compound	space group	theory	remark	Sommerfeld coefficient [mJ/(mol K²)]
orthorhombic Zr6ON2	No. 58	PBEsol with the coupling to phonons	-	23.27
hexagonal La2Y	No. 194	PBEsol with the coupling to phonons	-	31.16
tetragonal Zr3TiN4	No. 139	PBEsol with the coupling to phonons	-	13.04
Zr4Nb4Ni	Cmcm	PBEsol with the coupling to phonons	relaxed again into space group Fmmm	57.75
trigonal Mo2Tc	No. 164	PBEsol with the coupling to phonons	-	20.79